Simulation summary

Within r2SCAN, ε-CoSi (+1.5% (110) biaxial strain) is found to have a mass per unit volume of 6.734 g/cm³, a mean nearest-neighbour distance of 2.301 Å, a shortest Co–neighbor distance in the first coordination shell of 2.289 Å, a maximum first-shell bond length around cobalt of 2.741 Å and a strain component in the direction normal to (110) of -1.067 %. Measurements on unstrained CoSi (B20, P213) find a density of 6.5 g/cm³.
BaScRhO6 (space group P-31c) (-2% biaxial strain in the (0001) plane) was studied in r2SCAN, where its total magnetic moment per atom equals 0.2 μ_B/atom.
Within HSE06, MnInCl6 (space group C2) is found to have a largest unsigned sphere-projected magnetic moment among manganese sites of 3.74 μB.
A S-on-As substitution in Ba2Sr3As4 (space group P2_1/c) (4e site at (0.4, 0.53, 0.68), most favorable growth conditions for the defect) was studied in r²SCAN+rVV10 with HSE06 band edges (remark: further charges may be stable), where its midgap formation energy equals 0.35 eV.
K6Na2MnW6O24·12H2O (space group R-3m) was studied in r²SCAN+U, where its depth of the opposite-spin VBM below the overall VBM equals 0.08 eV and its fully spin-polarised energy range at the bottom of the conduction band equals 0.74 eV.
Nb2VGa2 (space group P4/mbm) was studied in r2SCAN, where its Nb magnetic moment equals -0.20 μB and its V magnetic moment equals 0.80 μB.
the (10-11) ordered In1.5Al0.5O3 surface (space group R-3) (half a layer of In termination above O and InO2, from the bulk band edges) was studied in r2SCAN, where its surface IP equals 6.8 eV.
Within sX-LDA, ordered Sn0.5Ge0.5O2 (space group Cmmm) (-2.4% (100) biaxial strain) is found to have a calculated energy gap of 3.3 eV.
Within r²SCAN+SOC, p-type carriers in laurionite-type Ba(OH)I is found to have a thermoelectric power at 600 K and a carrier density of 1e+18 cm⁻³ of 691 μV K⁻¹, a thermoelectric power at 600 K and a carrier density of 1e+19 cm⁻³ of 494 μV K⁻¹, a thermoelectric power at 600 K and a carrier density of 1e+20 cm⁻³ of 305 μV K⁻¹ and a thermoelectric power at 600 K and a carrier density of 1e+21 cm⁻³ of 151 μV K⁻¹.
Within BEEF-vdW, Y8C2BiPb3 (space group Amm2) is found to have a calculated energy gap of 0.0 eV.
Ta3InC2 (space group P6_3/mmc) was studied in r2SCAN, where its R at λ = 450 nm equals 59 %, its R at λ = 550 nm equals 61 %, its R at λ = 633 nm equals 53 % and its R at λ = 650 nm equals 54 %.
Within r²SCAN+SOC, ordered SnSe0.25S0.75 (space group Pm) (remark: The undoped crystal's own electrons and holes change the coefficient by 10 μV/K or more up to 10¹⁸ per cm³ at 900 K, and the second set's often at heavier doping and lower temperature too. Those values hang on the gap, and on giving electrons and holes the same relaxation time. r2SCAN usually makes a gap too narrow. HSE06 gives these bands a gap of 0.99 eV) is found to have a Seebeck coefficient S of the undoped material at 600 K of -256 μV K⁻¹ and a Seebeck coefficient S of the undoped material at 900 K of -194 μV K⁻¹.
YGe3 (space group Cmcm) (at a pressure of 6 GPa) was studied in r2SCAN, where its maximum first-shell bond length around yttrium equals 3.177 Å and its relative change in volume ΔV/V0 equals -6.288 %.
Within a dielectric-dependent hybrid+SOC, the β-Al1.25In0.25Ga0.5O3–β-Ga1.5Al0.5O3 heterointerface on a (001) β-Ga2O3 substrate (remark: this method failed a lab check: barrier for holes) is found to have a valence band offset ΔEv (positive if lower in the second layer) of -0.248 eV.
Within HSE06, B on Si's site next to B on Si's site in beta-Si3N4 (space group P63/m) is found to have a binding energy of the complex (Fermi level in the middle of the gap, isolated defects minus complex) of -0.75 eV and a binding energy of the complex (Fermi level at the conduction band minimum, isolated defects minus complex) of -0.75 eV.
Within r2SCAN, Sc4Pt2Ga5 (space group P2/m) is found to have a Sc 3d projected DOS at the Fermi level (states/eV per Sc atom) of 0.68, a Pt 5d projected DOS at the Fermi level (states/eV per Pt atom) of 0.13, a Ga 4s projected DOS at the Fermi level (states/eV per Ga atom) of 0.034 and a Ga 4p projected DOS at the Fermi level (states/eV per Ga atom) of 0.35.
Within r²SCAN with HSE06's shift, a-Ge27Te38S35 (remark: a learned potential made the glass) is found to have an index of refraction at 1550 nm of 3.103.
Sr2Mg12Sn7 (space group P-6) was studied in r2SCAN, where its electronic DOS at the Fermi energy equals 0.16 per eV per atom.
Within r²SCAN+rVV10, amorphous 75SnO2·13.1Ga2O3·11.9Al2O3 (remark: a learned potential made the glass) is found to have an average Born effective charge of Al of 2.95 e, an average Born effective charge of Ga of 3.06 e, an average Born effective charge of O of -2.03 e and an average Born effective charge of Sn of 4.08 e.
Within r2SCAN, InBO3 (space group Pnma) is found to have a calculated energy gap of 3.4 eV. Experiment gives InBO3 (calcite type, R-3c) a band gap of 5.3 eV (powder).
CsYVS4 (space group P2_1/m) was studied in r²SCAN+rVV10, where its depth of the opposite-spin VBM below the overall VBM equals 1.58 eV and its fully spin-polarised energy range at the bottom of the conduction band equals 0.61 eV.
Within r²SCAN+rVV10, TlAgPu2Cl8 (space group P2/m) is found to have an E_above_hull of 98 meV/atom, an E_coh per atom of 3.86 eV per atom, a mass per unit volume of 5.06 g/cm³ and a DFT+SOC formation energy of -1.871 eV per atom.
Ag2CuPS4 (space group I-4) was studied in HSE06, where its calculated energy gap equals 2.3 eV.
The (100) surface of TaMoC (space group P4/nmm) (ending in half a plane of TaMoC over TaMoC) was studied in r2SCAN, where its scalar surface stress ½ Tr f (positive if tensile) equals 2.2 N/m.